First-principles data

With r2SCAN+U, we obtain for the (11-20) face of rhombohedral cuprous ferrite (CuFeO2 termination above CuFeO2) an outward displacement of the outermost Cu atoms relative to the slab centre of -0.16 Å, an outward displacement of the outermost Fe atoms relative to the slab centre of -0.19 Å and an outward displacement of the outermost O atoms relative to the slab centre of -0.04 Å.

With r2SCAN+rVV10, we obtain for Ca2CdSb2 (space group Pnma) a shear modulus μ of 25.7 GPa, a Young's modulus E of 62.9 GPa, a Poisson ratio of 0.22, a D_calc of 4.95 g/cc, a bulk modulus (K) of 34.0 GPa and a universal anisotropy index (5G_V/G_R + K_V/K_R − 6) of 0.81.

With r2SCAN with HSE06 band edges, we obtain for a Zr interstitial in ZrF4 (zirconium tetrafluoride) (space group P21/c) (under the most favorable growth conditions for the defect) (remark: further charges may be stable) a defect formation energy at mid-gap of -6.25 eV.

With PBE0-1/3, we obtain for rocksalt tin monoselenide (space group Fm-3m) (remark: doubtful) a computed widest DOS gap near the Fermi level E_F of 0.320 eV and a computed HOMO-LUMO gap of 0.320 eV. As measured, SnSe (orthorhombic distorted rock salt) has a band gap of 0.9 eV (300 K, indirect).

With r2SCAN, we obtain for Ge2SbO6 (space group C2/c) a Sb 5p orbital occupancy per atom of 1.2, a Sb 5p-band center vs. E_F (occupied states) of -7.13 eV, an O 2p orbital occupancy per atom of 5.0 and an O 2p-band center vs. E_F (occupied states) of -5.19 eV.

With r2SCAN, we obtain for La2Sc2O5 (space group Imma) a computed E_gap of 0.00 eV.

Calculations on Hg2In2ClF (space group Pmc21) with r2SCAN+rVV10 yield a Hg 5d orbital occupancy per atom of 10, a Hg 5d-band center vs. E_F (occupied states) of -7.04 eV, an In 5s orbital occupancy per atom of 1.7, an In 5s-band center vs. E_F (occupied states) of -3.71 eV, an In 5p orbital occupancy per atom of 1.1 and an In 5p-band center vs. E_F (occupied states) of -4.49 eV.

With r2SCAN+U+rVV10, we obtain for Li2Mn2Cl7 (space group C2/m) a magnitude of C_Q(Mn) of 26.7 MHz and a highest Mn NQR frequency of 7.27 MHz.

With r2SCAN, we obtain for SrTc2O8 (space group R-3) an average on-site harmonic force constant for strontium of 86 N/m, an average on-site harmonic force constant for technetium of 1136 N/m and an average on-site harmonic force constant for oxygen of 281 N/m.

Calculations on YAgO3 (space group R-3c) with LDA yield a density of electronic states g(E) within roughly 0.2 eV on either side of the Fermi level of 0.205 states/eV per atom.

With r2SCAN+rVV10, we obtain for GaGeAsS (space group P3m1) (at 300 kelvin) a v_median of heat carriers along the axis of largest κ of 2.0 km/s and a median heat-carrier lifetime in the most thermally conductive direction of 30 ps.

With r2SCAN, we obtain for Au3SnP7 (space group P21/m) a second-order elastic constant C44 of 43.6 GPa, a second-order elastic constant C55 of 39.3 GPa, a second-order elastic constant C66 of 58.5 GPa, a second-order elastic constant C15 of 17.4 GPa, a second-order elastic constant C25 of -14.4 GPa and a second-order elastic constant C35 of 3.2 GPa.

With vdW-DF3-opt2, we obtain for Cs (space group Im-3m) (remark: from a calculation that gave no moduli) a single-crystal elastic constant C44 of 1.4 GPa and a single-crystal elastic constant C66 of 1.4 GPa. Experimentally, it has a C44 of 1.48 GPa (bcc, single crystal, 78 K).

Calculations on holes in Ba3YInS6 (space group R-3c) with HSE06 + SOC yield a S (600 K, doping 1e+18 cm⁻³) of 751 μV K⁻¹, a S (600 K, doping 1e+19 cm⁻³) of 552 μV K⁻¹, a S (600 K, doping 1e+20 cm⁻³) of 355 μV K⁻¹ and a S (600 K, doping 1e+21 cm⁻³) of 163 μV K⁻¹.

With BSE on r2SCAN, we obtain for Li5NCl2 (space group R-3m) a linear dichroism in N K-edge XAS of 3.98 Mb and a Bethe-Salpeter exciton binding energy E_b of the first N 1s absorption peak of 0.4 eV.

With r2SCAN, we obtain for the (14-50) face of Y6SbO12 (space group R-3) (2 O termination above Y6SbO8) a scalar surface stress ½ Tr f (positive if tensile) of 1.1 N/m.

With PET-OMat-S (machine-learned potential), we obtain for KRb2Ag3BiSb (space group R3m) an average volume per atom of 35.4 Å3/atom.

With r2SCAN, we obtain for Y2Pd4Pt2B (space group I4/mmm) a ħω_p of 3.24 eV, an RMS Fermi velocity of 3.70 ×10⁵ m/s, a ρλ of 19.7 ×10⁻¹⁶ Ω m², a smallest intraband plasma frequency of 2.75 eV, a maximum plasma energy ħω_p of 3.46 eV and a best-axis ρλ of 17.4 ×10⁻¹⁶ Ω m².

Calculations on Zr3Te4 (space group P63/m) with r2SCAN+rVV10 yield an average Bader charge of Zr of 1.49 e and an average Bader charge of Te of -1.12 e.

With r2SCAN, we obtain for Y3InO (space group Pm-3m) an E_form of -1.57 eV per atom.

With r2SCAN+U+rVV10 and HSE06, we obtain for Mn(PF6)2 (space group P-1) a highest longitudinal-optic (LO) polar mode frequency of 977 cm-1.

With r2SCAN, we obtain for SmGd3Al4O12 (space group Pm) a Sm 5d orbital occupancy per atom of 1.2, a VBM-referenced center of mass of the occupied Sm 5d partial DOS of -2.58 eV, a Gd 5d orbital occupancy per atom of 1.2, a VBM-referenced center of mass of the occupied Gd 5d partial DOS of -2.58 eV, a Gd 4f orbital occupancy per atom of 7.1 and a VBM-referenced center of mass of the occupied Gd 4f partial DOS of -2.29 eV.

Calculations on a-Sn0.47Zn0.39In0.08Ge0.06Ox with r2SCAN+rVV10 (remark: a learned potential made the glass) yield a site-averaged Ge Born charge of 3.60 e, a site-averaged In Born charge of 3.35 e, a site-averaged O Born charge of -2.05 e, a site-averaged Sn Born charge of 3.99 e and a site-averaged Zn Born charge of 2.19 e.

Calculations on SnGe2SeTe2 (space group P3m1) with r2SCAN50 (remark: doubtful: the k-mesh, or the interpolation on it, may be too coarse) yield a computed E_gap of 1.77 eV.